Calculated properties

Formula	Functional	Unit cell volume (40 atoms) [Å³]
cubic ScPb2TaO6	PBEsol	533.3